Simulation summary

Crystal & Symmetry & Case & Method & Remark & Defect formation energy E^f for a mid-gap Fermi level [eV] \\
\hline
ordered ZnSe$_{0.8}$S$_{0.2}$ & R3m, No. 160 & vacancy on the zinc sublattice, 3a site, fractional coordinates 0, 0, 0.2, growth limit where the defect forms most readily & r2SCAN with HSE06 band edges & further charges may be stable & 0.95 \\
ilmenite-type MgGeO3 & R-3 & interstitial O, in the growth that favours it most & r2SCAN with HSE06 band edges & further charges may be stable & 4.10 \\
SrBa$_{2}$As$_{4}$ & Fdd2, No. 43 & carbon incorporated on the arsenic sublattice, Wyckoff position 16b at (0.08, 0, 0.01), most favourable chemical potential limit for the defect & r2SCAN+rVV10 with HSE06 band edges & - & 3.22 \\
SnCdCu$_{2}$TeSe$_{3}$ & Cm, No. 8 & nitrogen incorporated on the selenium sublattice, 2a site, fractional coordinates 0.88, 0, 0.77, growth limit where the defect forms most readily & r2SCAN+rVV10 with HSE06 band edges & - & 2.82 \\
V$_{2}$Zn$_{4}$O$_{9}$ & P2$_{1}$, No. 4 & vacancy on the vanadium sublattice, 2a site, fractional coordinates 0.14, 0.17, 0.0, growth limit where the defect forms most readily & r2SCAN with HSE06 band edges & further charges may be stable & 5.76 \\
ScY$_{5}$N$_{6}$ & C2/m, No. 12 & scandium-on-yttrium antisite, 4h site at (0, 0.17, 0.5), under the most favorable growth conditions for the defect & r2SCAN with HSE06 band edges & - & 0.36 \\
K2NiF4-type Ca$_{2}$SiO$_{4}$ & - & aluminum incorporated on the silicon sublattice, at the chemical potential limit most favorable to the defect & r2SCAN with HSE06 band edges & further charges may be stable & -2.35 \\
BaYAgSe3 & Cmcm & Ba on Y's site, in the growth that favours it most & r2SCAN+rVV10 with HSE06 band edges & - & 0.28 \\
BaCu2GeS4 & P3121 & Ge on Cu's site, in the growth that favours it most & r2SCAN with HSE06 band edges & - & 1.59 \\
PbB4O7 & Pmn21 & B vacancy, site 4b at 0.25 0.82 0.97, in the growth that favours it most & r2SCAN with HSE06 band edges & further charges may be stable & 0.53 \\
GaIn$_{2}$Cu$_{3}$Se$_{6}$ & C2, No. 5 & tin incorporated on the indium sublattice, Wyckoff position 2b at (0, 0.75, 0.5), most favourable chemical potential limit for the defect & r2SCAN with HSE06 band edges & - & 0.23 \\
C$_{6}$H$_{6}$N$_{4}$O$_{3}$Pb & P$\bar{1}$, No. 2 & vacancy on the nitrogen sublattice, 2i, frac. coords. 0.32 0.63 0.91, atomic μ fixed by the host's decomposition phases & r2SCAN+rVV10 with HSE06 band edges & further charges may be stable; Its formation energy is below zero at every Fermi level, so either the crystal takes up this defect in bulk, or a competing phase that would limit it isn't listed & -1.34 \\
perovskite SnCaO$_{3}$ & - & nitrogen incorporated on the oxygen sublattice, 8d site (0.2, 0.55, 0.7), growth conditions most favorable to the defect & r2SCAN with HSE06 band edges & - & 3.21 \\
Al3BC3 & P63cm & Al vacancy, site 6c at 0.35 0 0.89, in the growth that favours it most & r2SCAN with HSE06 band edges & further charges may be stable & 5.02 \\
BeCd$_{3}$Te$_{4}$ & I$\bar{4}$2m, No. 121 & nickel incorporated on the cadmium sublattice, 2a site, fractional coordinates 0, 0, 0, growth limit where the defect forms most readily & r2SCAN+rVV10 with HSE06 band edges & - & 0.90 \\
GaCd$_{2}$AgS$_{4}$ & Pmn2$_{1}$, No. 31 & strontium incorporated on the silver sublattice, at the chemical potential limit most favorable to the defect & r2SCAN with HSE06 band edges & further charges may be stable & 0.91 \\
CuGeAsS & R3m, No. 160 & nitrogen incorporated on the sulfur sublattice, at the chemical potential limit most favorable to the defect & r2SCAN with HSE06 band edges & - & 2.41 \\
W$_{2}$Ag$_{2}$O$_{7}$ & P$\bar{1}$, No. 2 & oxygen self-interstitial, in equilibrium with the competing phases the host would decompose into & r2SCAN with HSE06 band edges & - & 1.80 \\
Sr$_{2}$CN$_{2}$Cl$_{2}$ & C2/m, No. 12 & chlorine-on-nitrogen antisite, at the chemical potential limit most favorable to the defect & r2SCAN with HSE06 band edges & further charges may be stable & 2.53 \\
Zn4SeS3 & R3m & F on S's site, site 3a at 0 0 0.56, in the growth that favours it most & r2SCAN with HSE06 band edges & - & 1.17 \\
anorthite (Al$_{2}$CaSi$_{2}$O$_{8}$) & P$\bar{1}$, No. 2 & magnesium incorporated on the aluminum sublattice, most favourable growth environment for this defect, position 2i, (x, y, z) = (0.02, 0.78, 0.56) & r2SCAN with HSE06 band edges & further charges may be stable & 0.69 \\
ordered ZnSn$_{0.5}$Si$_{0.5}$As$_{2}$ & I$\bar{4}$, No. 82 & aluminum incorporated on the zinc sublattice, 2a site, fractional coordinates 0, 0, 0, growth limit where the defect forms most readily & r2SCAN with HSE06 band edges & - & 0.27 \\
MgS & R3m, No. 160 & phosphorus incorporated on the sulfur sublattice, 3a site, fractional coordinates 0, 0, 0.31, growth limit where the defect forms most readily & r2SCAN with HSE06 band edges & - & 1.50 \\
LaBa$_{2}$SbO$_{6}$ & R$\bar{3}$, No. 148 & hydrogen interstitial, at the chemical potential limit most favorable to the defect & r2SCAN with HSE06 band edges & - & 1.28 \\
ZnHg$_{2}$S$_{3}$ & Cmc2$_{1}$, No. 36 & nitrogen incorporated on the sulfur sublattice, 4a site, fractional coordinates 0, 0.36, 0.85, growth limit where the defect forms most readily & r2SCAN with HSE06 band edges & - & 3.84 \\
ordered PbZr$_{0.8}$Ti$_{0.2}$O$_{3}$ & Cm, No. 8 & hydrogen interstitial, at the chemical potential limit most favorable to the defect & r2SCAN with HSE06 band edges & - & 0.53 \\
Sr3BiN & Pm-3m & interstitial H, in the growth that favours it most & r2SCAN+rVV10 with HSE06 band edges & - & 0.11 \\
TeSe2 & R-3m & Sb on Te's site, in the growth that favours it most & r2SCAN+rVV10 with HSE06 band edges & further charges may be stable & 0.21 \\
Mg5Se4S & Immm & S vacancy, in the growth that favours it most & r2SCAN with HSE06 band edges & further charges may be stable & 0.04 \\
tetragonal WMgSr$_{2}$O$_{6}$ & - & hydrogen interstitial, at the chemical potential limit most favorable to the defect & r2SCAN with HSE06 band edges & further charges may be stable & 0.66 \\
VAlO$_{4}$ & P$\bar{1}$, No. 2 & magnesium incorporated on the aluminum sublattice, most favourable growth environment for this defect, position 2i, (x, y, z) = (0.46, 0.38, 0.71) & r2SCAN with HSE06 band edges & further charges may be stable & 0.70 \\
AgCuGeSe3 & Cc & Cu on Ag's site, in the growth that favours it most & r2SCAN with HSE06 band edges & - & 0.07 \\